DFT results

W13Mo3 [Amm2] was studied in r2SCAN, where its interband ε2 (3 eV) equals 21 and its interband ε2 (5 eV) equals 22.

C24H14O [P21] was studied in r2SCAN+rVV10, where its volume equals 9.1 Å³/atom.